First-principles data

At the r2SCAN+U level, Li6VCl8 (Fm-3m) shows an rms atomic displacement of lithium per Cartesian direction at 298 K of 0.167 angstrom, an rms atomic displacement of vanadium per Cartesian direction at 298 K of 0.101 angstrom and an rms atomic displacement of chlorine per Cartesian direction at 298 K of 0.117 angstrom.
At the DFT (r2SCAN) level, CuAl2AsSe2 (I-4m2, tetragonal) shows an rms atomic displacement of copper per Cartesian direction at 298 K of 0.130 angstrom, an rms atomic displacement of aluminum per Cartesian direction at 298 K of 0.093 angstrom, an rms atomic displacement of arsenic per Cartesian direction at 298 K of 0.087 angstrom and an rms atomic displacement of selenium per Cartesian direction at 298 K of 0.093 angstrom.
According to DFT (r2SCAN), orthorhombic Gd2TiO5 has an rms atomic displacement of gadolinium per Cartesian direction at 298 K of 0.080 angstrom, an rms atomic displacement of titanium per Cartesian direction at 298 K of 0.072 angstrom and an rms atomic displacement of oxygen per Cartesian direction at 298 K of 0.089 angstrom.
At the r2SCAN+U+rVV10 level, chalcophanite (ZnMn3O7·3H2O) shows an rms atomic displacement of zinc per Cartesian direction at 298 K of 0.088 angstrom, an rms atomic displacement of manganese per Cartesian direction at 298 K of 0.065 angstrom, an rms atomic displacement of oxygen per Cartesian direction at 298 K of 0.088 angstrom and an rms atomic displacement of hydrogen per Cartesian direction at 298 K of 0.216 angstrom.
At the DFT (r2SCAN) level, Zr2CuGe4 (Cmcm, orthorhombic) shows an rms atomic displacement of zirconium per Cartesian direction at 298 K of 0.062 angstrom, an rms atomic displacement of copper per Cartesian direction at 298 K of 0.082 angstrom and an rms atomic displacement of germanium per Cartesian direction at 298 K of 0.073 angstrom.
According to DFT (r2SCAN), Ag2BiAlS4 (Pmn21) has an rms atomic displacement of silver per Cartesian direction at 298 K of 0.187 angstrom, an rms atomic displacement of bismuth per Cartesian direction at 298 K of 0.147 angstrom, an rms atomic displacement of aluminum per Cartesian direction at 298 K of 0.125 angstrom and an rms atomic displacement of sulfur per Cartesian direction at 298 K of 0.141 angstrom.
At the r2SCAN+U level, Sr2FeAl3O8 (P21) shows an rms atomic displacement of strontium per Cartesian direction at 298 K of 0.094 angstrom, an rms atomic displacement of iron per Cartesian direction at 298 K of 0.078 angstrom, an rms atomic displacement of aluminum per Cartesian direction at 298 K of 0.075 angstrom and an rms atomic displacement of oxygen per Cartesian direction at 298 K of 0.100 angstrom.
According to DFT (r2SCAN), Er4Rh7Sb6 (Im-3m, cubic) has an rms atomic displacement of erbium per Cartesian direction at 298 K of 0.084 angstrom, an rms atomic displacement of rhodium per Cartesian direction at 298 K of 0.080 angstrom and an rms atomic displacement of antimony per Cartesian direction at 298 K of 0.071 angstrom.
According to DFT (r2SCAN), CaAs2 (P2_1/m, monoclinic) has an rms atomic displacement of calcium per Cartesian direction at 298 K of 0.104 angstrom and an rms atomic displacement of arsenic per Cartesian direction at 298 K of 0.102 angstrom.
At the DFT (r2SCAN) level, Ta2Ir2GaSb (I-42d) shows an rms atomic displacement of tantalum per Cartesian direction at 298 K of 0.054 angstrom, an rms atomic displacement of iridium per Cartesian direction at 298 K of 0.055 angstrom, an rms atomic displacement of gallium per Cartesian direction at 298 K of 0.069 angstrom and an rms atomic displacement of antimony per Cartesian direction at 298 K of 0.059 angstrom.
At the r2SCAN+rVV10 level, defect chalcopyrite HgGa2Se4 shows an rms atomic displacement of mercury per Cartesian direction at 298 K of 0.141 angstrom, an rms atomic displacement of gallium per Cartesian direction at 298 K of 0.108 angstrom and an rms atomic displacement of selenium per Cartesian direction at 298 K of 0.108 angstrom.
According to DFT (r2SCAN), BaZnO2 (Cmcm, orthorhombic) has an rms atomic displacement of barium per Cartesian direction at 298 K of 0.086 angstrom, an rms atomic displacement of zinc per Cartesian direction at 298 K of 0.078 angstrom and an rms atomic displacement of oxygen per Cartesian direction at 298 K of 0.096 angstrom.
At the DFT (r2SCAN) level, LaPtGe (I4_1md, tetragonal) shows an rms atomic displacement of lanthanum per Cartesian direction at 298 K of 0.096 angstrom, an rms atomic displacement of platinum per Cartesian direction at 298 K of 0.094 angstrom and an rms atomic displacement of germanium per Cartesian direction at 298 K of 0.099 angstrom.
At the r2SCAN+U level, Ba4CoNbO8 (Cmmm) shows an rms atomic displacement of barium per Cartesian direction at 298 K of 0.082 angstrom, an rms atomic displacement of cobalt per Cartesian direction at 298 K of 0.072 angstrom, an rms atomic displacement of niobium per Cartesian direction at 298 K of 0.063 angstrom and an rms atomic displacement of oxygen per Cartesian direction at 298 K of 0.092 angstrom.
At the DFT (r2SCAN) level, LiAl(PO4)(OH) (P-1) shows an rms atomic displacement of lithium per Cartesian direction at 298 K of 0.115 angstrom, an rms atomic displacement of aluminum per Cartesian direction at 298 K of 0.061 angstrom, an rms atomic displacement of hydrogen per Cartesian direction at 298 K of 0.137 angstrom, an rms atomic displacement of phosphorus per Cartesian direction at 298 K of 0.056 angstrom and an rms atomic displacement of oxygen per Cartesian direction at 298 K of 0.075 angstrom.
At the r2SCAN+rVV10 level, K2PdCl4 (P4/mmm, tetragonal) shows an rms atomic displacement of potassium per Cartesian direction at 298 K of 0.156 angstrom, an rms atomic displacement of palladium per Cartesian direction at 298 K of 0.130 angstrom and an rms atomic displacement of chlorine per Cartesian direction at 298 K of 0.150 angstrom.